SnIrO₄ (tin iridium oxide) (I4₁md, #109) by r²SCAN+rVV10 (remark: the magnetic order is undecided) -> magnetic moment 1.00 μB/formula unit